| Crystal | Space group | Functional | Result |
|---|---|---|---|
| trigonal HgCd₂S₂Te | P3m1 | DFT-HSE06 | unit cell volume (Z = 2) 343.7 Å³ |
| Ba3Ag4Sn4 | Immm | DFT-r2SCAN | unit cell volume 635.1 Å³; number of formula units Z 2 |
| triclinic C₁₀H₈Br₂F₂N₂Pd | P1̄ | rVV10 | unit cell volume 299.3 Å³; number of formula units Z 1 |
| orthorhombic AgInSeS | I2₁2₁2₁ | HSEsol | unit cell volume (Z = 4) 406.4 Å³ |